Calculated properties

1. Ba2MnGe2O7 [P-421m]: r²SCAN+U vib. entropy (50 K) 31 J/(mol K), vib. entropy (100 K) 96 J/(mol K), vib. entropy (200 K) 208 J/(mol K), vib. entropy (298 K) 294 J/(mol K), vib. entropy (600 K) 475 J/(mol K), vib. entropy (1000 K) 622 J/(mol K)
2. RuRh2Pd2 [P-3m1]: DFT (r2SCAN) energy above the convex hull 28 meV/atom, cohesive energy per atom 5.05 eV atom⁻¹, N(E_F) 1.06 per eV per atom, unrenormalised electronic heat capacity coefficient 12.45 mJ/(mol K²), mass density 12.19 g/cm³
3. Ru2GaB [Cmcm, #63]: DFT (r2SCAN) energy above the convex hull 0.0 meV/atom, cohesive energy per atom 5.76 eV atom⁻¹, N(E_F) 0.31 per eV per atom, unrenormalised electronic heat capacity coefficient 2.96 mJ/(mol K²), mass density 9.93 g/cm³
4. K2HfRuO6 [Fm-3m, #225], in the K2NbRuO6 lattice: PBEsol+DMFT Sommerfeld coefficient 30.62 mJ/(mol K²)
5. Pt3Ni, (100) film, about 8 Å thick, with W for the outermost Ni: PBEsol+DMFT Sommerfeld coefficient 12.340 mJ/(mol K²)
6. HfFe3Si2 [C2/m]: DFT (r2SCAN) energy above the convex hull 54 meV/atom, cohesive energy per atom 5.36 eV atom⁻¹, N(E_F) 0.38 per eV per atom, unrenormalised electronic heat capacity coefficient 5.34 mJ/(mol K²), mass density 8.25 g/cm³, ΔH_f (incl. SOC) -0.412 eV atom⁻¹
7. Ca2BiIrO6 [P21/c]: DFT (r2SCAN) energy above the convex hull 75 meV/atom, cohesive energy per atom 4.98 eV atom⁻¹, N(E_F) 0.30 per eV per atom, unrenormalised electronic heat capacity coefficient 7.0 mJ/(mol K²), mass density 7.26 g/cm³, ΔH_f (incl. SOC) -1.887 eV atom⁻¹
8. CaPd(BO3)2 [R-3, #148]: DFT (r2SCAN) constant-volume heat capacity (Cv, 50 K) 15 J/(mol K), constant-volume heat capacity (Cv, 100 K) 54 J/(mol K), constant-volume heat capacity (Cv, 200 K) 116 J/(mol K), constant-volume heat capacity (Cv, 298 K) 155 J/(mol K), constant-volume heat capacity (Cv, 600 K) 211 J/(mol K), constant-volume heat capacity (Cv, 1000 K) 233 J/(mol K)
9. RhPdAs, (100)-oriented film, ~8 Å thick, indexed on the ordered crystal's axes: PBEsol+DMFT Sommerfeld coefficient 3.972 mJ/(mol K²)
10. CoCuAs [F-43m, #216]: PBEsol+DMFT Sommerfeld coefficient 10.521 mJ/(mol K²)
11. MgCu3 [I4/mmm]: DFT (r2SCAN) energy above the convex hull 67 meV/atom, cohesive energy per atom 3.38 eV atom⁻¹, N(E_F) 0.29 per eV per atom, unrenormalised electronic heat capacity coefficient 2.72 mJ/(mol K²), mass density 6.90 g/cm³
12. Nd6Mg23C [Fm-3m, #225]: DFT (r2SCAN) energy above the convex hull 0.0 meV/atom, N(E_F) 0.63 per eV per atom, unrenormalised electronic heat capacity coefficient 44.7 mJ/(mol K²), mass density 3.21 g/cm³
13. PdPt4Ni3 [I4/mmm]: PBEsol+DMFT Sommerfeld coefficient 50.576 mJ/(mol K²)
14. Ni4ZnN [C2/c, #15]: DFT (r2SCAN) energy above the convex hull 60 meV/atom, cohesive energy per atom 4.23 eV atom⁻¹, N(E_F) 0.57 per eV per atom, unrenormalised electronic heat capacity coefficient 8.10 mJ/(mol K²), mass density 8.39 g/cm³
15. TlSbP2S6 [P21]: r²SCAN+rVV10 constant-volume heat capacity (Cv, 50 K) 77 J/(mol K), constant-volume heat capacity (Cv, 100 K) 134 J/(mol K), constant-volume heat capacity (Cv, 200 K) 191 J/(mol K), constant-volume heat capacity (Cv, 298 K) 216 J/(mol K), constant-volume heat capacity (Cv, 600 K) 240 J/(mol K), constant-volume heat capacity (Cv, 1000 K) 246 J/(mol K)
16. Sr2Ni15Zn2 [R-3m]: DFT (r2SCAN) energy above the convex hull 47 meV/atom, cohesive energy per atom 4.04 eV atom⁻¹, N(E_F) 1.00 per eV per atom, unrenormalised electronic heat capacity coefficient 44.8 mJ/(mol K²), mass density 7.94 g/cm³
17. Ba4CuAgO8 [Cmmm]: PBEsol+DMFT Sommerfeld coefficient 3.30 mJ/(mol K²)
18. AlGa3P3As [Pm, #6]: DFT (r2SCAN) frequency of the lowest Γ-point optical mode (negative values denote imaginary frequencies) 77.58 cm^-1, orientation-averaged linear thermal expansion coefficient α_L(300 K) 5.016 ppm/K, Grüneisen parameter at 300 K 0.736, heat capacity C_p at 300 K 174.88 J/(mol K), standard entropy at 298.15 K 204.72 J/(mol K)
19. rammelsbergite (nickel diarsenide) (NiAs2): DFT (r2SCAN) vib. entropy (50 K) 5.1 J/(mol K), vib. entropy (100 K) 23.4 J/(mol K), vib. entropy (200 K) 60.0 J/(mol K), vib. entropy (298 K) 86.4 J/(mol K), vib. entropy (600 K) 136.2 J/(mol K), vib. entropy (1000 K) 174.0 J/(mol K)
20. Sc2Tc3Si4 [P21/c], temperature: 300: self-consistent phonons (a learned potential corrected by r²SCAN, on DFT's structure as the potential relaxed it when warm) vibrational entropy at 300 K by SCPH in a potential corrected to r2SCAN 211.5 J/(mol K), temperature above which the structure is dynamically stable by SCPH with a machine-learning potential corrected to r2SCAN 0.0 K, degree of anharmonicity σ at 300 K from SCPH with a machine-learned potential corrected to r2SCAN, neglecting zero-point vibrations 0.16
21. CuAl5Se8 [P-42m, #111]: DFT (r2SCAN) constant-volume heat capacity (Cv, 50 K) 99 J/(mol K), constant-volume heat capacity (Cv, 100 K) 195 J/(mol K), constant-volume heat capacity (Cv, 200 K) 284 J/(mol K), constant-volume heat capacity (Cv, 298 K) 316 J/(mol K), constant-volume heat capacity (Cv, 600 K) 340 J/(mol K), constant-volume heat capacity (Cv, 1000 K) 346 J/(mol K)
22. MgZrNiCu [F-43m, #216]: DFT (r2SCAN) energy above the convex hull 59 meV/atom, cohesive energy per atom 4.21 eV atom⁻¹, N(E_F) 0.77 per eV per atom, unrenormalised electronic heat capacity coefficient 7.24 mJ/(mol K²), mass density 6.37 g/cm³
23. Cu2InF8 [I422, #97]: DFT (r2SCAN) energy above the convex hull 93 meV/atom, cohesive energy per atom 3.60 eV atom⁻¹, N(E_F) 0.42 per eV per atom, unrenormalised electronic heat capacity coefficient 10.9 mJ/(mol K²), mass density 4.84 g/cm³
24. W2Mo2CrN5 [P3m1, #156], uniaxial strain ε = -1.5% along [0001]: PBEsol+DMFT Sommerfeld coefficient 30.59 mJ/(mol K²)